First-principles data

GGA-PBEsol gives Ti<sub>2</sub>ScN<sub>3</sub> (space group Immm, #71) a volume of the unit cell (12 atoms) of 117.7 Å³ and a volume per atom of 9.810 Å³.
PET-OMat-S (machine-learned potential) gives chalcopyrite SnZnAs<sub>2</sub> (space group I-42d, #122) a unit cell volume (16 atoms) of 421.4 Å³.
r²SCAN predicts that CrPt5 (space group Cmmm) has a unit cell volume of 179.8 Å³, a number of atoms in the cell of 12 and a volume per atom of 14.98 Å³.
GGA-PBEsol predicts that Al<sub>5</sub>Ir<sub>3</sub>Pt<sub>2</sub> (space group P4/mmm, #123) has a cell volume (Z = 1) of 138.1 Å³.
GGA-PBEsol predicts that Cs2AgScCl6 (space group P4/mmm) has a conventional cell volume of 283.0 Å³ and a number of atoms in the cell of 10.
GGA-PBEsol predicts that TiIn<sub>2</sub>F<sub>6</sub> (space group C2/m, #12) has a cell volume V (18 atoms) of 305.8 Å³.
r2SCAN+rVV10 gives ordered InTe<sub>0.125</sub>S<sub>0.125</sub>Se<sub>0.75</sub> (space group P3m1, #156) a volume of the unit cell (16 atoms) of 478.4 Å³.
SevenNet-l3i5 (machine-learned potential) predicts that Rb2NaLiSe2 (space group P-4m2) has a cell volume V of 178.4 Å³ and a number of formula units Z of 1.
SevenNet-0 (machine-learned potential) predicts that hexagonal CdTe has a unit cell volume (4 atoms) of 145.7 Å³ and a volume per atom of 36.43 Å³.
BEEF-vdW predicts that CuAuLa<sub>2</sub> (space group Fm-3m, #225) has a cell volume of 425.5 Å³, a number of atoms in the cell of 16 and a volume per atom of 26.59 Å³.
r2SCAN+D3 gives hcp Sc a unit-cell volume (2 atoms) of 48.86 Å³.
r²SCAN gives Ta<sub>2</sub>Zr<sub>5</sub>Mg<sub>2</sub>N<sub>10</sub> (space group R-3m, #166) a unit cell volume (hexagonal axes, Z = 3) of 678.9 Å³ and a volume per atom of 11.91 Å³.
Stillinger-Weber (force field) predicts that ordered Cd<sub>0.75</sub>Hg<sub>0.25</sub>S<sub>0.25</sub>Te<sub>0.75</sub> (space group R3m, #160) has a unit cell volume (hexagonal axes) of 755.3 Å³, a number of atoms in the cell of 24 and a volume per atom of 31.47 Å³.
MACE-MPA-0+D3(BJ) (machine-learned potential) predicts that Ti<sub>3</sub>CaBa<sub>2</sub>O<sub>9</sub> (space group P4/mmm, #123) has a unit cell volume of 186.2 Å³ and a number of formula units Z of 1.
GGA-PBEsol predicts that ScCu2NiB (space group P4/mmm) has a cell volume of 61.32 Å³ and a number of atoms in the cell of 5.
BLYP predicts that Rh<sub>3</sub>Ca<sub>2</sub>Sb (space group R-3m, #166) has a volume of the unit cell (hexagonal axes, Z = 3) of 371.2 Å³ and a volume per atom of 20.62 Å³.
AM05 gives Pd<sub>3</sub>NiSi<sub>8</sub> (space group Pm-3m, #221) a volume of the unit cell of 180.8 Å³ and a number of atoms in the cell of 12.
GGA-PBEsol predicts that Bi<sub>4</sub>AlIn<sub>3</sub> (space group Pm, #6) has a unit cell volume of 290.6 Å³, a number of formula units Z of 1 and a volume per atom of 36.32 Å³.
r2SCAN+SOC gives BiNiNb<sub>2</sub> (space group P2<sub>1</sub>/m, #11) a unit cell volume of 146.3 Å³ and a number of formula units Z of 2.
GGA-PBEsol predicts that Cd<sub>2</sub>BeTe<sub>3</sub> (space group P3m1, #156) has a cell volume (Z = 1) of 179.9 Å³.
GFN1-xTB (tight binding) gives W2SeS3 (space group Cm) a cell volume of 207.1 Å³ and a number of atoms in the cell of 12.
GGA-PBEsol gives RuOs<sub>3</sub>GeSn<sub>3</sub> (space group P1, #1) a volume of the unit cell of 131.8 Å³, a number of formula units Z of 1 and a volume per atom of 16.47 Å³.
r²SCAN predicts that PtLaGe<sub>2</sub> (space group Cmcm, #63) has a unit cell volume (Z = 4) of 338.5 Å³.
HISS gives Ba2CdB2O6 (space group C2/m) a unit-cell volume (22 atoms) of 297.3 Å³.
SevenNet-0 (machine-learned potential) predicts that RbTl3I4 (space group Cmmm) has a cell volume V of 750.2 Å³, a number of formula units Z of 2 and a volume per atom of 46.89 Å³.
MACE-MPA-0 (machine-learned potential) gives AcLaTl2S4 (space group P2/m) a volume of the conventional unit cell of 247.1 Å³ and a number of formula units Z of 1.
PET-OMat-S (machine-learned potential) gives Al<sub>2</sub>PtRh (space group C2/m, #12) a unit cell volume of 118.0 Å³ and a number of atoms in the cell of 8.
GGA-PBEsol gives CoIr<sub>2</sub>Ru<sub>3</sub> (space group P-3m1, #164) a cell volume V of 79.06 Å³ and a number of formula units Z of 1.
r²SCAN predicts that RuNaCs<sub>2</sub>Cl<sub>6</sub> (space group P-3m1, #164) has a cell volume V of 297.3 Å³, a number of formula units Z of 1 and a volume per atom of 29.73 Å³.
HSE gives BaPb2P2O8 (space group R3m) a volume of the unit cell (hexagonal axes, Z = 3) of 557.1 Å³ and a volume per atom of 14.29 Å³.
r²SCAN predicts that Rh<sub>2</sub>RuSi<sub>4</sub> (space group I4<sub>1</sub>/a, #88) has a volume of the conventional unit cell of 399.6 Å³ and a number of atoms in the cell of 28.
DFT-LDA predicts that calcite CaCO<sub>3</sub> has a conventional cell volume (hexagonal axes, 30 atoms) of 348.0 Å³.